Computed values

When KTlAu2I4 (I422) is calculated with r2SCAN+rVV10, the unit cell volume (16 atoms) is 590.7 Å³.
We ran r2SCAN on Cu2NiW (Pm) and found that its unit cell volume (80 atoms) is 989.6 Å³.
We ran r2SCAN on CdZnBe2Se4 (Pc) and found that its unit cell volume is 335.9 Å³ and its number of formula units Z is 2.
When In3S2 (C2/m) is calculated with HISS, the unit cell volume is 246.1 Å³ and the number of formula units Z is 2.
When Sn2Mn3Ta3 (P-6m2) is calculated with PET-OMat-S (machine-learned potential), the unit cell volume (8 atoms) is 138.8 Å³.
We ran r2SCAN on Co6Ir3MoNb2 (Pmmm) (remark: doubtful) and found that its unit cell volume is 154.2 Å³ and its number of atoms in the cell is 12.
We ran r2SCAN on MgHgZnTe3 (Cm) and found that its unit cell volume is 389.8 Å³, its number of formula units Z is 2 and its volume per atom is 32.48 Å³.
We ran TM on BiRhYLi (F-43m) and found that its unit cell volume (Z = 4) is 300.8 Å³.
When ScAuGeO5 (Cc) is calculated with r2SCAN, the unit cell volume is 355.2 Å³ and the number of atoms in the cell is 32.
When InAu6Sb (Pmm2) is calculated with PET-OMat-S (machine-learned potential), the unit cell volume (8 atoms) is 155.3 Å³ and the volume per atom is 19.41 Å³.
When Cd2GeS4 (I-42m) is calculated with PBEsol, the unit cell volume is 342.3 Å³ and the number of atoms in the cell is 14.
When Ga3Ag2Y2 (C2/m) is calculated with PET-MAD-S 1.6 (machine-learned potential), the unit cell volume is 281.4 Å³, the number of atoms in the cell is 14 and the volume per atom is 20.10 Å³.
When AgCu2Na2KAs2 (C2/m) is calculated with r2SCAN, the unit cell volume (Z = 2) is 346.1 Å³ and the volume per atom is 21.63 Å³.
We ran r2SCAN+rVV10 on CdBiO2I (P21/m) and found that its unit cell volume (10 atoms) is 218.5 Å³ and its volume per atom is 21.85 Å³.
We ran r2SCAN on InNi4U (F-43m) (remark: doubtful) and found that its unit cell volume (24 atoms) is 343.3 Å³.
When CuIr (P4/nmm) is calculated with PBEsol, the unit cell volume is 51.26 Å³ and the number of formula units Z is 2.
We ran r2SCAN+rVV10 on CrNb6 (C2/m) and found that its unit cell volume (14 atoms) is 237.4 Å³.
When In2BaSb (P4mm) is calculated with r2SCAN, the unit cell volume (4 atoms) is 136.0 Å³ and the volume per atom is 34.00 Å³.
We ran SevenNet-0 (machine-learned potential) on B8N4AsP3 (R3m) and found that its unit cell volume (hexagonal axes, Z = 3) is 427.2 Å³.
We ran r2SCAN on Cu2Nb3 (I4/mmm) and found that its unit cell volume is 156.4 Å³ and its number of atoms in the cell is 10.
When SnSiGe2 (Cm) is calculated with PET-OMAD-S (machine-learned potential), the unit cell volume is 590.5 Å³ and the number of formula units Z is 6.
When L12 zirconium trialuminide is calculated with PBE, the unit cell volume is 69.05 Å³ and the number of atoms in the cell is 4.
We ran CHGNet 0.3.0+D3(BJ) (machine-learned potential) on A-gadolinium oxide and found that its unit cell volume is 70.75 Å³, its number of atoms in the cell is 5 and its volume per atom is 14.15 Å³.
When AuSbTe2 (R3m) is calculated with MACE-MPA-0 (machine-learned potential), the unit cell volume (hexagonal axes) is 348.2 Å³ and the number of atoms in the cell is 12.